Computed values

* Sr2MgZn4Si3 [P-4m2]: r2SCAN meta-GGA density of electronic states at ε_F 0.25 per eV per atom
* BiSe2 [C2/m], Se vacancy, site 4i at 0.39 0 0.93, in the growth that favours it most: r2SCAN+rVV10 with HSE06 band edges formation energy in the 0 charge state with the Fermi level at the valence band maximum 0.96 eV
* RbNiBr3 [P63/mmc]: optPBE-vdW (remark: not the ground state; doubtful: it includes the strain energy of another functional's geometry) formation energy -1.22 eV atom⁻¹
* nickel(II) hexachlorostannate(IV) [R-3]: optB88-vdW magnetic moment per atom 0.25 Bohr magnetons per atom
* Ni5CoRh4 (100) surface [C2/m], t_film = 19.1 Å: HSE06 hybrid DFT work function φ 4.30 eV
* ScSbSe [P4/nmm]: DFT (PBEsol) volume per atom 23.2 Å^3/atom
* CdMgTe2 [Cm]: r2SCAN+rVV10 phonon free energy at 50 K 22 meV/atom, phonon free energy at 100 K 15 meV/atom, phonon free energy at 200 K -13 meV/atom, phonon free energy at 298 K -52 meV/atom, phonon free energy at 600 K -216 meV/atom, phonon free energy at 1000 K -493 meV/atom
* AgNiSbS3 [P212121], Sb vacancy: HSE06 hybrid DFT (+/-) transition level above the valence band 0.43 eV, (+/-) transition level below the conduction band 1.29 eV
* Ir3Rb2O8 [R-3m]: r2SCAN meta-GGA bulk modulus B 73 GPa
* Cu4LaSr [Pmmm]: r2SCAN meta-GGA maximum ρλ over the transport axes 15.8 ×10⁻¹⁶ Ω m²
* AlAgGeS4 [I-4]: r2SCAN meta-GGA powder SHG coefficient 13.0 pm/V, largest nonlinear optical coefficient d with fundamental and second harmonic polarised in the same direction 17.8 pm/V, nonlinear optical Miller delta δ_M 0.166 pm/V
* Sc2NiO4 [P-1]: r2SCAN+U volume per atom 11.1 Å^3/atom
* TiZrN2 [P4/mmm]: r2SCAN meta-GGA modulus of rigidity (G) 174 GPa, modulus of elasticity in tension 429 GPa
* titanium trialuminide [P63/mmc]: DFT (PBEsol) formation energy -0.33 eV atom⁻¹; vs measured: TiAl3 (I4/mmm): formation enthalpy -149.6 kJ/mol (from fcc Al and alpha-Ti)
* V2Nb2C3 [C2/m]: r2SCAN meta-GGA stiffness coefficient c11 400 GPa, stiffness coefficient c12 159 GPa, stiffness coefficient c13 172 GPa, stiffness coefficient c22 471 GPa, stiffness coefficient c23 83.6 GPa, stiffness coefficient c33 422 GPa
* magnesium monosulfide [R3m], hole transport: r2SCAN+SOC Seebeck coefficient at 300 K and a carrier concentration of 1e+18 cm⁻³ 626 uV/K, Seebeck coefficient at 300 K and a carrier concentration of 1e+19 cm⁻³ 429 uV/K, Seebeck coefficient at 300 K and a carrier concentration of 1e+20 cm⁻³ 246 uV/K, Seebeck coefficient at 300 K and a carrier concentration of 1e+21 cm⁻³ 112 uV/K